DFT results

Si2GeSn (space group P3m1) | r2SCAN | volume of the conventional unit cell: 96.40 Å³ | number of atoms in the cell: 4 | volume per atom: 24.10 Å³
Bi3Zn4Sb (space group P-6m2) | PBEsol | cell volume (8 atoms): 186.9 Å³ | volume per atom: 23.37 Å³
GaIn2N3 (space group Cmc2_1) | GFN1-xTB (tight binding) | unit-cell volume: 375.9 Å³ | number of formula units Z: 4
SnZn2GePAs3 (space group P1) | r2SCANh | conventional cell volume (8 atoms): 184.7 Å³
LaP2 (space group Fm-3m) | HSEsol | unit cell volume: 304.4 Å³ | number of atoms in the cell: 12
Mg3Ir (space group P63cm) | r2SCAN | unit cell volume: 438.5 Å³ | number of formula units Z: 6
Pt2Rb2Ge (space group R-3m) | r2SCAN+rVV10 | unit cell volume (hexagonal axes, 15 atoms): 535.8 Å³ | volume per atom: 35.72 Å³
thiospinel Rh2CuS4 | revPBE+D3 | cell volume (56 atoms): 911.7 Å³
ScLaC (space group Pmmn) | optB88-vdW | volume of the conventional unit cell (6 atoms): 136.9 Å³ | volume per atom: 22.82 Å³
LaKF4 (space group Pnma) | r2SCAN0 | unit-cell volume: 375.1 Å³ | number of formula units Z: 4
YFBr2 (space group Immm) | rVV10 | volume of the unit cell (8 atoms): 227.0 Å³
Zn2BiNa3O6 (space group C2/m) | r2SCAN | unit cell volume: 277.2 Å³ | number of formula units Z: 2 | volume per atom: 11.55 Å³
Br (space group Cmcm) | r2SCAN+D3 | cell volume V (16 atoms): 505.8 Å³ | volume per atom: 31.61 Å³
C15 Cr2Zr (space group Fd-3m) | optPBE-vdW | conventional cell volume (Z = 8): 363.6 Å³
CuAu-ordered AlGaN2 (space group P-4m2) | PBE | volume of the unit cell: 44.84 Å³ | number of atoms in the cell: 4 | volume per atom: 11.21 Å³
TlIO4 (space group I4_1/a) | r2SCAN | unit cell volume: 442.4 Å³ | number of atoms in the cell: 24
Mg3Ni (space group Pm-3m) | PBEsol | cell volume: 69.00 Å³ | number of formula units Z: 1
CoBaN (space group Pnma) | r2SCAN | volume of the conventional unit cell (Z = 20): 1242 Å³ | volume per atom: 20.70 Å³
SnCdAuCuTe4 (space group I-4) | PET-OMAD-S (machine-learned potential) | conventional cell volume: 496.4 Å³ | number of atoms in the cell: 16 | volume per atom: 31.03 Å³
Al2Ga2NAs3 (space group P3m1) | PBEsol | unit-cell volume (8 atoms): 158.2 Å³
Al2RuNb (space group P4/mmm) | LDA | conventional cell volume: 57.89 Å³ | number of atoms in the cell: 4
Ni5Ti (space group Cmmm) | SevenNet-l3i5 (machine-learned potential) | volume of the unit cell (12 atoms): 136.7 Å³ | volume per atom: 11.39 Å³
IrLa2I2 (space group R-3m) | r2SCAN | unit-cell volume (hexagonal axes, 15 atoms): 541.8 Å³
Al2Rb2SeS3 (space group P1) | HSE06 | unit-cell volume: 241.6 Å³ | number of formula units Z: 1
Ag3CuBa2O4 (space group C2/m) | r2SCAN | unit cell volume (20 atoms): 360.6 Å³ | volume per atom: 18.03 Å³
AlTlCu2S4 (space group I-42m) | r2SCAN | unit cell volume: 323.1 Å³ | number of formula units Z: 2
Cd2Li3SbO6 (space group C2/m) | r2SCAN | unit cell volume: 261.1 Å³ | number of atoms in the cell: 24
MnK2F5 (space group C2/m) | PBE+U | conventional cell volume (32 atoms): 518.4 Å³
LaFCl2 (space group R3m) | MACE-MPA-0+D3(BJ) (machine-learned potential) | unit cell volume (hexagonal axes, 12 atoms): 278.8 Å³ | volume per atom: 23.23 Å³
Mg2ScPd2 (space group C2/m) | BEEF-vdW | volume of the unit cell (10 atoms): 183.0 Å³
Ag5Mg5Sb (space group P3m1) | r2SCAN+rVV10 | cell volume: 212.1 Å³ | number of formula units Z: 1
GaFe2Sm5 (space group I4/mcm) | r2SCAN | volume of the conventional unit cell (Z = 4): 821.8 Å³